MgScO(BO3) in Pnma
functional: r2SCAN+rVV10
volume of the conventional unit cell (Z = 4): 282.8 Å³

PtSi53 in F-43m
functional: r²SCAN
volume of the unit cell: 4350 Å³
number of formula units Z: 4

FeNi in R-3m
functional: GGA-PBEsol
cell volume (hexagonal axes, Z = 3): 64.60 Å³

FeAlW2O8 in P-1
functional: r2SCAN+U
conventional cell volume (Z = 2): 249.8 Å³

Fr2Pu2O7 in C2/m
functional: r²SCAN
volume of the conventional unit cell (22 atoms): 438.0 Å³
volume per atom: 19.91 Å³

TaSbO4 in Pc
functional: r²SCAN
cell volume V (Z = 2): 163.8 Å³

Li2AlInSe4 in I-4
functional: r²SCAN
volume of the unit cell: 395.6 Å³
number of formula units Z: 2

Pb5HgS3Te3 in P3m1
functional: GGA-PBEsol
volume of the unit cell: 340.3 Å³
number of atoms in the cell: 12

Ho5Ru2Te2 in Cmce
functional: r2SCAN+rVV10
cell volume V (36 atoms): 906.8 Å³
volume per atom: 25.19 Å³

2H-WSe2 in P63/mmc
functional: GFN1-xTB (tight binding)
conventional cell volume (6 atoms): 113.1 Å³

SrAs2 in P21/m
functional: HSEsol
volume of the unit cell (6 atoms): 149.2 Å³

SnGe3 in I-42d
functional: GFN1-xTB (tight binding)
unit cell volume (16 atoms): 415.2 Å³

Mn2AlAs in P21
functional: CHGNet 0.3.0 (machine-learned potential)
cell volume V: 104.8 Å³
number of formula units Z: 2

PbSn4Te5 in I4/m
functional: PET-OMat-S (machine-learned potential)
cell volume V: 668.2 Å³
number of atoms in the cell: 20
volume per atom: 33.41 Å³

Lu2CTe in R-3m
functional: r²SCAN
volume of the unit cell (hexagonal axes): 247.0 Å³
number of formula units Z: 3

Nb2Os3Co in R-3m
functional: r²SCAN
volume of the conventional unit cell (hexagonal axes, 18 atoms): 270.4 Å³
volume per atom: 15.02 Å³